DFT results

Within DFT-PBEsol, Rh3Zn2Bi in P-3m1, no. 164 is found to have a cell volume per atom of 15.1 A^3/atom.
Within DFT (r2SCAN), BiO2 in I41/amd, no. 141 is found to have an absorption cross section per unit volume of a small sphere in water from 400 to 700 nm of 5.8 μm²/μm³ and an absorption cross section per unit volume of a small sphere in water from 700 to 1350 nm of 29 μm²/μm³.
NbV4Rh in F-43m (+3% uniaxial strain along [001]) was studied in DFT (r2SCAN), where its average DOS within approximately ±0.2 eV of the Fermi level equals 1.236 states/eV per atom, its energy difference ΔE with respect to the unstrained lattice equals 6.600 meV per atom and its uniaxial stress (tension positive) equals 4.894 GPa.
Within hybrid DFT (HSE06), RbSrCl3 in R-3, no. 148 is found to have an average electron effective mass of 0.46 m0.